DFT results

tetragonal HfPSe in #129 | r2SCAN+rVV10 | worst-axis resistivity scaling figure of merit ρ0 × λ 183 ×10⁻¹⁶ Ω m²
RhZnIn in P-62m | r2SCAN | worst-axis resistivity scaling figure of merit ρ0 × λ 13.2 ×10⁻¹⁶ Ω m²
tetragonal LiVPt6 in #123 | r2SCAN | worst-axis resistivity scaling figure of merit ρ0 × λ 14.5 ×10⁻¹⁶ Ω m²
orthorhombic La3PtO7 in #63 | r2SCAN | worst-axis resistivity scaling figure of merit ρ0 × λ 110 ×10⁻¹⁶ Ω m² | transport spin polarization -100 %
tetragonal Y2Pt4CuAs3 in #115 | r2SCAN | worst-axis resistivity scaling figure of merit ρ0 × λ 29.3 ×10⁻¹⁶ Ω m²
Y6Sn5 in Ibam | r2SCAN | worst-axis resistivity scaling figure of merit ρ0 × λ 52.1 ×10⁻¹⁶ Ω m²
tetragonal Mg4ZnSn3 in #123 | r2SCAN | worst-axis resistivity scaling figure of merit ρ0 × λ 14.0 ×10⁻¹⁶ Ω m²
tetragonal YMgSb in #139 | r2SCAN+rVV10 | worst-axis resistivity scaling figure of merit ρ0 × λ 95.9 ×10⁻¹⁶ Ω m²
orthorhombic YRhB4 in #55 | r2SCAN | worst-axis resistivity scaling figure of merit ρ0 × λ 36.1 ×10⁻¹⁶ Ω m²
monoclinic TiPtSi in #11 | r2SCAN | worst-axis resistivity scaling figure of merit ρ0 × λ 73.8 ×10⁻¹⁶ Ω m²
monoclinic SrCa2Ni2 in #15 | r2SCAN | worst-axis resistivity scaling figure of merit ρ0 × λ 34.2 ×10⁻¹⁶ Ω m² | transport spin polarization 38 %
orthorhombic ZrPd5Au6 in #65 | r2SCAN | worst-axis resistivity scaling figure of merit ρ0 × λ 22.6 ×10⁻¹⁶ Ω m²